Calculations on SnAu3Sb (space group P2_1/m, #11) with r2SCAN+rVV10 yield a nearest neighbours (Au–Sb) of 2.65 Å and a nearest neighbours (Au–Sn) of 2.76 Å.
Calculations on Zn22Zr (space group Fd-3m, #227) with r²SCAN yield a nearest neighbours (Zn–Zn) of 2.47 Å and a nearest neighbours (Zr–Zn) of 2.98 Å.
Calculations on MgPbF4 (space group Cmc2_1, #36) with r²SCAN yield a nearest neighbours (Mg–F) of 1.93 Å and a nearest neighbours (Pb–F) of 2.42 Å.
Calculations on CsCoPuCl6 (space group C2) with r2SCAN+U yield a nearest neighbours (Co–Cl) of 2.47 Å, a nearest neighbours (Pu–Cl) of 2.72 Å and a nearest neighbours (Cs–Cl) of 3.49 Å.